Compound & Symmetry & Case & Theory & Remark & Result \\
\hline
MnNi5 & Cmmm & - & r2SCAN meta-GGA & - & average volume per atom 11 Å3/atom \\
Zn$_{14}$GaAl & P4/mmm, tetragonal & - & r2SCAN meta-GGA & - & average volume per atom 15 Å3/atom \\
Ta$_4$V$_6$PbSi & P-3m1, trigonal & with the lattice vectors of Ta$_4$V$_6$GeSi & MS2 & - & near-Fermi-level density of states (DOS, window half-width ≈ 0.4 eV) 0.990 states/eV per atom \\
ZnHfN$_2$ & I-42d, tetragonal & - & PET-MAD-S 1.6 (machine-learned potential) & - & lowest zone-centre optic mode frequency (negative when imaginary) 136.8 cm⁻¹ \\
K$_2$Cu$_2$PuTe$_4$ & C2/m, monoclinic & - & r2SCAN+rVV10 & - & absolute local spin moment on Pu including SOC 4.48 μB \\
WO(P$_2$O$_7$) & C2/m, monoclinic & v$_\text{O}$, 8j site at (0.11, 0.26, 0.11), most favorable growth conditions for the defect & r2SCAN+rVV10 with HSE06 band edges & further charges may be stable & formation energy for E$_F$ in the middle of the band gap -0.65 eV \\
cubic InP(110)/cubic GaSb(110) heterointerface & - & - & r2SCAN+rVV10 with HSE06 band edges & - & barrier height for holes going from InP to GaSb -1.06 eV; barrier height for electrons going from GaSb to InP -0.296 eV \\
SrMgNi(PO$_4$)$_2$ & P-1, triclinic & - & r2SCAN+U & - & maximum sphere-projected spin moment 1.70 μB \\
TaOBr$_3$ (tantalum oxide tribromide) & P4$_2$/mnm, tetragonal & - & r2SCAN meta-GGA & - & average volume per atom 28 Å3/atom \\
AlZrTaO$_6$ & P4$_2$nm, tetragonal & (100) slab, d$_{slab}$ = 4.7 Å & MS0 & - & surface ionization potential 7.8 eV \\
hexagonal Hf(10-11) deposited on hexagonal InGaO$_3$(10-10) & - & - & r2SCAN+rVV10 & - & minimum atom–atom distance between film and substrate 1.90 Å; interfacial dipole energy -0.37 eV \\
AcRhSbO & P4/nmm, tetragonal & - & r2SCAN meta-GGA & - & enthalpy of formation -2.0 eV per atom \\
fergusonite-type europium orthoniobate & - & - & r2SCAN meta-GGA & - & elastic tensor component C$_{11}$ 215 GPa; elastic tensor component C$_{12}$ 68.0 GPa; elastic tensor component C$_{13}$ 130 GPa; elastic tensor component C$_{22}$ 207 GPa; elastic tensor component C$_{23}$ 88.8 GPa; elastic tensor component C$_{33}$ 255 GPa \\
LaMgZnIn$_2$ & I-4m2, tetragonal & - & r2SCAN meta-GGA & - & plasma energy ħω_p 3.70 eV; root-mean-square Fermi velocity 6.78 ×10⁵ m/s; ρλ 26.8 ×10⁻¹⁶ Ω m²; ω$_p$,min 2.80 eV; maximum plasma frequency 4.08 eV; product of resistivity and electron mean free path along the most favourable axis 23.9 ×10⁻¹⁶ Ω m² \\
Mg$_4$Ag$_2$Zn$_3$ & P-3m1, trigonal & - & r2SCAN meta-GGA & - & plasma energy ħω_p 7.10 eV; root-mean-square Fermi velocity 11.9 ×10⁵ m/s; ρλ 12.1 ×10⁻¹⁶ Ω m²; ω$_p$,min 6.24 eV; maximum plasma frequency 7.49 eV; product of resistivity and electron mean free path along the most favourable axis 10.9 ×10⁻¹⁶ Ω m² \\
TiNb$_3$Pd$_{12}$ & P-3m1, trigonal & - & DFT (PBEsol) & - & near-Fermi-level density of states (DOS, window half-width ≈ 0.4 eV) 0.869 states/eV per atom \\